First-principles data

At the r2SCAN+rVV10 level, TiRu6Si5 (Cmmm) shows a W_adh with SrTiO3(001) (DFT, r²SCAN+rVV10) of 1.29 J/m^2.